compound; symmetry; case; method; remark; result
rutile tin dioxide; -; nickel incorporated on the tin sublattice; r2SCAN with HSE06 band edges; -; "ZPL energy for hole capture by the -1 charge state 1.99 eV; relaxation energy E_rel (hole capture, initial charge -1) 0.65 eV; average phonon energy ⟨ħω⟩ for hole trapping at a defect of charge -1 64 meV; lower limit on the Huang–Rhys factor for hole capture by a center of charge -1 10.3; classical activation energy for non-radiative capture of a hole by the defect with charge -1 0.68 eV; luminescence band maximum for radiative capture of a hole by the defect with charge -1 1.33 eV"
Ca3Al2P4; C2/c; Ca on Al's site; r2SCAN with HSE06 band edges; further charges may be stable; "zero-phonon transition energy for electron capture by the q = 0 defect 1.77 eV; relaxation energy for electron capture in charge state 0 0.53 eV; mean energy of the phonons coupled to electron capture by a center of charge 0 30 meV; lower limit of the Huang-Rhys parameter for electron capture at q = 0 17.6; classical barrier for electron capture by multiphonon emission at a center of charge 0 0.72 eV; PL band maximum ħω_max for radiative capture of a CBM electron in charge state 0 1.24 eV"